compound, symmetry, method, remark, magnetic moment per formula unit [μB]
Hf3V2N5, Immm, DFT-r2SCAN, another spin order may be lower, 4.62
Ra4Hf3O10, I4/mmm, DFT-r2SCAN, -, 0.00
AsO3Tl, R-3, rev-vdW-DF2, -, 0.00
tantalum nickel selenide Ta3NiSe, Pmc2_1, r²SCAN+rVV10, -, 0.00
lanthanum aluminum nitride LaAlN2, I-42d, r²SCAN+rVV10, -, 0.00
lanthanum cadmium manganese oxide La2CdMnO6, P2_1/c, DFT-PBE, -, 0.00
BaClH, P4/nmm, DFT-r2SCAN, -, 0.00
CsOsF6, R-3, GAM, other calculations of this phase find no net moment, 3.00
K-struvite (KMgPO4·6H2O), -, DFT-r2SCAN, -, 0.00
FeGa3O24Pb4Sr4V4, P-43m, DFT-HSE06, -, 0.00
potassium gold sulfide KAuS, Cmcm, DFT-HSE06, -, 0.00
NaSrCa2Nb4O12, Pm, DFT-r2SCAN, -, 0.00
dysprosium iridium silicide DyIrSi3, I4mm, PBEsol+U+SOC, other calculations of this phase find no net moment, 4.88
Mg2NiO3, P-3m1, HSE03, -, 2.00
C2N2S, Pmn21, r²SCAN+D4, -, 0.00
indium nickel oxide InNiO3, R3c, PBEsol+U, -, 1.0